Computed values

r²SCAN+rVV10 predicts that RhAs₄ (Ia3̄d) has a cell volume (120 atoms) of 2450 Å³. LDA gives rutile HfO₂ a cell volume (Z = 2) of 72.56 Å³.